Within r2SCAN, Zn4CuNi2 (space group I4/mmm, tetragonal) is found to have a states at the Fermi level per eV per atom of its element (Ni 3d) of 0.46, a states at the Fermi level per eV per atom of its element (Cu 3d) of 0.066 and a states at the Fermi level per eV per atom of its element (Zn 3d) of 0.008.
Within r2SCAN, SnCuY3S7 (space group P6_3, hexagonal) is found to have a largest longitudinal e of 0.86 C/m², a largest longitudinal d of 17.9 pC/N, a largest shear d of 19.5 pC/N, a size of hydrostatic d of 6.1 pC/N, a largest longitudinal g of 122 mV m/N and a largest thickness coupling k2 of 6.7 %.